Within r2SCAN+rVV10, melt-quenched amorphous Hf22.7Al18.6O29.3N29.3 (remark: a learned potential made the glass) is found to have a vibrational entropy at 300 K of 2.10 k_B per atom and a zero-point energy of 77.9 meV/atom.
Within r2SCAN, ZrPd14Ag (space group #123) is found to have an energy above hull of 20 meV/atom, a cohesive energy of 4.36 eV/atom, a states at Fermi level of 1.02 per eV per atom, an unenhanced Sommerfeld coefficient of 38.4 mJ/(mol K²) and a density of 11.43 g/cm³.
Within r2SCAN, Sc2Zn15Ga2 (space group #166) is found to have an energy above hull of 18 meV/atom, a cohesive energy of 2.09 eV/atom, a states at Fermi level of 0.24 per eV per atom, an unenhanced Sommerfeld coefficient of 10.8 mJ/(mol K²) and a density of 6.98 g/cm³.
Within r2SCAN, Ba2PtZn6 (space group #164) is found to have an energy above hull of 134 meV/atom, a cohesive energy of 2.35 eV/atom, a states at Fermi level of 0.54 per eV per atom, an unenhanced Sommerfeld coefficient of 11.52 mJ/(mol K²), a density of 7.02 g/cm³ and a formation energy with spin-orbit coupling of -0.280 eV/atom.
a Sc3Co2Pd(110) slab (space group #123) (6.7 Å thick) was studied in PBEsol+DMFT, where its electronic heat capacity coefficient γ equals 17.982 mJ/(mol K²).
Within r2SCAN, Zr2Rh5Ge (space group #55) is found to have an energy above hull of 0.0 meV/atom, a cohesive energy of 6.21 eV/atom, a states at Fermi level of 0.45 per eV per atom, an unenhanced Sommerfeld coefficient of 8.48 mJ/(mol K²) and a density of 10.47 g/cm³.
Within PBEsol+DMFT, VWS2Se2 (space group #8) (using the MoWS2Se2 cell parameters) is found to have an electronic heat capacity coefficient γ of 9.078 mJ/(mol K²).
Within r2SCAN, NaSH (space group #11) is found to have an isochoric heat capacity (50 K) of 18.6 J/(mol K), an isochoric heat capacity (100 K) of 38.4 J/(mol K), an isochoric heat capacity (200 K) of 54.0 J/(mol K), an isochoric heat capacity (298 K) of 59.7 J/(mol K), an isochoric heat capacity (600 K) of 65.1 J/(mol K) and an isochoric heat capacity (1000 K) of 68.7 J/(mol K).